DFT results

compound; symmetry; case; experiment; theory; result
Na6(SO4)2ClF; Fm-3m; conduction-band electrons; -; r²SCAN + spin-orbit coupling; "highest power factor over relaxation time (300 K) 3.1 ×10¹⁰ W/(m K² s); highest power factor over relaxation time (600 K) 8.6 ×10¹⁰ W/(m K² s); highest power factor over relaxation time (900 K) 15 ×10¹⁰ W/(m K² s)"
Pt2Si3; P63/mmc; (10-10) facet; -; r2SCAN; work function 4.93 eV
BiIn2GaS6; P21/m; -; -; r²SCAN+rVV10; "electrons per atom (filled shells, Ga 4s) 1.0; band centre from the valence band top (filled shells, Ga 4s) -7.08 eV; electrons per atom (filled shells, Ga 4p) 1.6; electrons per atom (filled shells, S 3p) 4.6; band centre from the valence band top (filled shells, S 3p) -2.07 eV"
Co2AlGe; P4/mmm; -; -; r2SCAN; "log moment slope with log volume 1.09; hydrostatic bulk modulus 194 GPa"
CaCoN; P42/mmc; for T = 300 K; -; r2SCAN; "lattice thermal conductivity 22 W/(m K); isotopically pure lattice thermal conductivity 22 W/(m K); lattice thermal conductivity in 100 nm grains 16 W/(m K); lattice thermal diffusivity 9.7 mm²/s; isochoric heat capacity 2.27 MJ/(m³ K); heat capacity weighted anharmonic linewidth percent of frequency 1.0"
SrCa2Ti2O7; I4/mmm; -; -; HSE06; magnetic moment 0.00 μB/atom
V4MnRu3; P4/mmm; -; -; r2SCAN; states at the Fermi level 0.88 per eV per atom
C14H9Cu2N5S2; P-1; -; -; r²SCAN+rVV10; "elastic constant (C11) 59.9 GPa; elastic constant (C12) 20.9 GPa; elastic constant (C13) 30.6 GPa; elastic constant (C22) 26.4 GPa; elastic constant (C23) 16.8 GPa; elastic constant (C33) 51.4 GPa"
ordered MgS0.5Se0.25Te0.25; Cm; -; -; PET-OMAD-S (machine-learned potential); lowest optical phonon at the zone centre (negative if imaginary) 80.34 cm⁻¹
lanthanum copper oxytelluride; P4/nmm; -; band gap = 2.31 eV (298 K, bulk sample); HSE06+D3; theoretical least direct gap 2.11 eV
CsKSiTe2S; P-1; -; -; r²SCAN+rVV10; volume 38.0 Å³/atom
RbBaCO3F; P-6m2; -; -; vdW-DF3-opt2; lowest optical phonon at the zone centre (negative if imaginary) 30.65 cm⁻¹
V9O17; P-1; -; -; r²SCAN+U; "density 4.65 g/cm³; energy above competing phases 3 meV/atom"
bismuth indate; Pnma; Bi 4f7/2; -; HSE06; binding energy from the valence band top 155.62 eV
C12H20N12Na2NiO18; P-1; -; -; r²SCAN+rVV10; "elastic constant (C11) 30.8 GPa; elastic constant (C12) 20.5 GPa; elastic constant (C13) 23.4 GPa; elastic constant (C22) 98.3 GPa; elastic constant (C23) 42.3 GPa; elastic constant (C33) 67.1 GPa"
defect chalcopyrite zinc aluminum telluride; -; for T = 600 K; -; r²SCAN+rVV10; "lattice thermal conductivity within one 100 nm grain (a) 1.9 W/(m K); lattice thermal conductivity within one 100 nm grain (b) 1.9 W/(m K); lattice thermal conductivity within one 100 nm grain (c) 2.0 W/(m K)"